Task: estimate the r²SCAN result for MnFe7 (R-3m).
Answer: largest atom-resolved magnetic moment 3.46 Bohr magnetons, saturation magnetization 2.67 T, magnitude of the spin polarisation of the Fermi-level density of states 64 % and energy gain of the FM state over the most stable alternative spin configuration 25 meV per magnetic atom

Task: estimate the r²SCAN result for K2NaRuO4 (P2/c, monoclinic).
Answer: largest atom-resolved magnetic moment 1.44 Bohr magnetons, saturation magnetization 0.00 T and energy gain of the FM state over the most stable alternative spin configuration -74.5 meV per magnetic atom

Q: What does GGA-PBE give for NiPt5Cu4 (P42)?
A: The largest atom-resolved magnetic moment is 0.59 Bohr magnetons, the saturation magnetization is 0.09 T, the magnitude of the spin polarisation of the Fermi-level density of states is 34 % and the energy gain of the FM state over the most stable alternative spin configuration is 8 meV per magnetic atom.

Q: What does r²SCAN give for La2NpO6 (C2/m) (remark: the magnetic order is undecided)?
A: The largest atom-resolved magnetic moment is 0.96 Bohr magnetons, the saturation magnetization is 0.09 T and the energy gain of the FM state over the most stable alternative spin configuration is 0.0 meV per magnetic atom.

Q: What does r2SCAN+U+rVV10 give for LiMnPO4·3H2O (P31c, trigonal) (remark: the magnetic order is undecided)?
A: The largest atom-resolved magnetic moment is 4.28 Bohr magnetons, the saturation magnetization is 0.00 T and the energy gain of the FM state over the most stable alternative spin configuration is 0.0 meV per magnetic atom.

Q: What does r2SCAN+rVV10 give for NaGdCl4 (P-1, triclinic) (remark: the magnetic order is undecided)?
A: The largest atom-resolved magnetic moment is 6.94 Bohr magnetons, the saturation magnetization is 0.00 T and the energy gain of the FM state over the most stable alternative spin configuration is 0.0 meV per magnetic atom.

Q: What does r²SCAN give for BaGd2Se4 (Fd-3m)?
A: The largest atom-resolved magnetic moment is 6.99 Bohr magnetons, the saturation magnetization is 0.00 T and the energy gain of the FM state over the most stable alternative spin configuration is -2 meV per magnetic atom.

Q: What does r2SCAN+U give for BaPaUO6 (P4_2/mmc, tetragonal) (remark: the magnetic order is undecided)?
A: The largest atom-resolved magnetic moment is 0.91 Bohr magnetons, the saturation magnetization is 0.07 T and the energy gain of the FM state over the most stable alternative spin configuration is 0.0 meV per magnetic atom.

Q: What does r²SCAN give for Fe2CrVO6 (R3, rhombohedral)?
A: The largest atom-resolved magnetic moment is 3.70 Bohr magnetons, the saturation magnetization is 0.00 T and the energy gain of the FM state over the most stable alternative spin configuration is -194.2 meV per magnetic atom.

Task: estimate the r2SCAN+U result for CrBrCl (C2/c, monoclinic).
Answer: largest atom-resolved magnetic moment 3.47 Bohr magnetons, saturation magnetization 0.00 T and energy gain of the FM state over the most stable alternative spin configuration -9.2 meV per magnetic atom

Q: What does r²SCAN give for K2NiO2 (Ibam, orthorhombic)?
A: The largest atom-resolved magnetic moment is 1.48 Bohr magnetons, the saturation magnetization is 0.00 T and the energy gain of the FM state over the most stable alternative spin configuration is -22 meV per magnetic atom.

Q: What does r²SCAN give for EuH2B2O3 (P2_1, monoclinic) (remark: the magnetic order is undecided)?
A: The largest atom-resolved magnetic moment is 6.72 Bohr magnetons, the saturation magnetization is 1.08 T and the energy gain of the FM state over the most stable alternative spin configuration is 0.0 meV per magnetic atom.